Crystal & Symmetry & Functional & Result \\
\hline
Sc2GeO5 & C2/c & r²SCAN & √⟨u²⟩ per Cartesian component for Sc at 298 K 0.065 Å; √⟨u²⟩ per Cartesian component for Ge at 298 K 0.062 Å; √⟨u²⟩ per Cartesian component for O at 298 K 0.081 Å \\
TiP-type ZrAs & - & r²SCAN & √⟨u²⟩ per Cartesian component for Zr at 298 K 0.071 Å; √⟨u²⟩ per Cartesian component for As at 298 K 0.068 Å \\
trigonal AgIrTeO$_6$ & P$\bar{3}$1c, No. 163 & r²SCAN & √⟨u²⟩ per Cartesian component for Ag at 298 K 0.099 Å; √⟨u²⟩ per Cartesian component for Ir at 298 K 0.077 Å; √⟨u²⟩ per Cartesian component for Te at 298 K 0.081 Å; √⟨u²⟩ per Cartesian component for O at 298 K 0.097 Å \\
orthorhombic YbCl$_2$ & Pbca, No. 61 & r²SCAN & √⟨u²⟩ per Cartesian component for Yb at 298 K 0.112 Å; √⟨u²⟩ per Cartesian component for Cl at 298 K 0.125 Å \\
rhombohedral Cd$_4$ZnS$_5$ & R3m, No. 160 & r²SCAN & √⟨u²⟩ per Cartesian component for Cd at 298 K 0.134 Å; √⟨u²⟩ per Cartesian component for Zn at 298 K 0.122 Å; √⟨u²⟩ per Cartesian component for S at 298 K 0.117 Å \\
orthorhombic LaZr$_2$F$_{11}$ & Ibam, No. 72 & r²SCAN & √⟨u²⟩ per Cartesian component for La at 298 K 0.072 Å; √⟨u²⟩ per Cartesian component for Zr at 298 K 0.070 Å; √⟨u²⟩ per Cartesian component for F at 298 K 0.142 Å \\
triclinic AgP$_{15}$ & P$\bar{1}$, No. 2 & r2SCAN+rVV10 & √⟨u²⟩ per Cartesian component for Ag at 298 K 0.145 Å; √⟨u²⟩ per Cartesian component for P at 298 K 0.109 Å \\